First-principles data

Task: estimate the DFT-r2SCAN result for Sc4Pb3Ge (space group Cm).
Answer: mean bond length at the Pb site for 9-fold coordination 3.061 Å and mean bond length at the Ge site for 9-fold coordination 3.027 Å

Q: What does DFT-HSE06 give for C23H16 (space group P-1)?
A: The computed lowest direct bandgap is 3.54 eV and the computed fundamental gap including spin–orbit effects is 3.45 eV.

Q: What does DFT-r2SCAN give for ScSbO4 (space group P21/c)?
A: The computed direct band gap with SOC is 3.00 eV.

Task: estimate the HSE06 + spin-orbit coupling result for Rb2TeSe2 (space group Cmc21).
Answer: σ/τ at zero doping and T = 900 K 0.0020 ×10¹⁸ per Ω m s